Simulation summary

crystal; symmetry; theory; result
Sr₂Zn₃Ga; Cm; r2SCAN meta-GGA; "Bader volume averaged over Sr sites 20.1 Å3; Bader volume averaged over Zn sites 24.7 Å3; Bader volume averaged over Ga sites 27.4 Å3"
RhIrPd; P3̄m1; r2SCAN meta-GGA; "Bader volume averaged over Rh sites 13.8 Å3; Bader volume averaged over Ir sites 14.3 Å3; Bader volume averaged over Pd sites 14.6 Å3"
HfGeTe₃; Pnma; r2SCAN+rVV10; "Bader volume averaged over Hf sites 14.8 Å3; Bader volume averaged over Ge sites 25.4 Å3; Bader volume averaged over Te sites 39.3 Å3"
SrCoZnP; P4/nmm; r2SCAN+rVV10; "Bader volume averaged over Sr sites 19.9 Å3; Bader volume averaged over Co sites 11.6 Å3; Bader volume averaged over Zn sites 25.7 Å3; Bader volume averaged over P sites 21.7 Å3"